Calculated properties

Ca2YRuO6 (P21/c)
functional: r²SCAN
net magnetic moment μ: 0.00 μ_B/atom

MoO2 (Fm-3m), (110) surface, 8.7 Å film
functional: PBEsol
remark: doubtful: two programs disagree under PBEsol
net magnetic moment μ: 0.66 μ_B/atom

CrFeNi<sub>2</sub> (I-4m2)
functional: r²SCAN
net magnetic moment μ: 0.10 μ_B/atom

Y6Sb5Se (C2/m)
functional: r²SCAN
net magnetic moment μ: 0.00 μ_B/atom

Mn<sub>3</sub>Sb<sub>2</sub>O<sub>4</sub>Br<sub>4</sub> (Cmce)
functional: r2SCAN+U+rVV10
net magnetic moment μ: 0.00 μ_B/atom

W<sub>2</sub>CuGaAl<sub>4</sub> (P222<sub>1</sub>)
functional: r²SCAN
net magnetic moment μ: 0.00 μ_B/atom

TlFe<sub>2</sub>PdBr<sub>8</sub> (Cm)
functional: r2SCAN+U+rVV10
net magnetic moment μ: 0.58 μ_B/atom

Mn<sub>2</sub>Ru (Fd-3m)
functional: r²SCAN
net magnetic moment μ: 0.00 μ_B/atom

Zr<sub>4</sub>C<sub>2</sub>Te (R-3m)
functional: r²SCAN
net magnetic moment μ: 0.05 μ_B/atom

Sc<sub>4</sub>Co<sub>3</sub>Au (P4/mmm)
functional: r²SCAN
net magnetic moment μ: 0.25 μ_B/atom

CoGaBrCl<sub>4</sub> (P-1)
functional: r2SCAN+U+rVV10
net magnetic moment μ: 0.00 μ_B/atom

Y6Co2Ag (Immm)
functional: r²SCAN
net magnetic moment μ: 0.00 μ_B/atom

K<sub>3</sub>NaRh<sub>2</sub>O<sub>6</sub> (C2/m)
functional: r²SCAN
net magnetic moment μ: 0.00 μ_B/atom

CoGa<sub>3</sub>O<sub>6</sub> (P-6m2)
functional: r2SCAN+rVV10
remark: the magnetic order is undecided
net magnetic moment μ: 0.00 μ_B/atom

WReSe<sub>3</sub>Te (P3m1)
functional: rVV10
net magnetic moment μ: 0.03 μ_B/atom

Mg<sub>2</sub>IrO<sub>4</sub> (P2/m)
functional: r²SCAN
remark: the magnetic order is undecided
net magnetic moment μ: 0.03 μ_B/atom

LaCuGa<sub>3</sub> (P4/nmm)
functional: r²SCAN
net magnetic moment μ: 0.00 μ_B/atom

Pt<sub>2</sub>PdFe<sub>9</sub> (P4/mmm)
functional: PBEsol
net magnetic moment μ: 2.04 μ_B/atom

Ag2AuInBi2 (Cmcm)
functional: r2SCAN+rVV10
net magnetic moment μ: 0.00 μ_B/atom

VCrGe<sub>2</sub>O<sub>8</sub> (Imm2)
functional: HSE06
net magnetic moment μ: 0.25 μ_B/atom

AgCrF5 (C2/m)
functional: r2SCAN+U
net magnetic moment μ: 0.00 μ_B/atom

Ag<sub>2</sub>BeSiS<sub>4</sub> (Pc)
functional: r2SCAN+rVV10
net magnetic moment μ: 0.00 μ_B/atom

HgRu(SO4)2 (P-1)
functional: r²SCAN
net magnetic moment μ: 0.00 μ_B/atom

LuThGe<sub>2</sub> (Cmcm)
functional: r²SCAN
net magnetic moment μ: 0.00 μ_B/atom